DFT results

1. sodium titanium selenide (NaTiSe2) (R-3m, rhombohedral): r²SCAN cell volume (hexagonal axes) 254.5 Å³, number of atoms in the cell 12
2. FeTiO2F2 (C2/c, monoclinic): PBE+U cell volume (24 atoms) 286.6 Å³, volume per atom 11.94 Å³
3. TaPt2Al5 intermetallic (Fmmm, orthorhombic): r²SCAN cell volume 489.7 Å³, number of atoms in the cell 32, volume per atom 15.30 Å³
4. strontium silver sulfide (SrAg3S3) (R-3, rhombohedral): r²SCAN cell volume (hexagonal axes) 978.2 Å³, number of atoms in the cell 42, volume per atom 23.29 Å³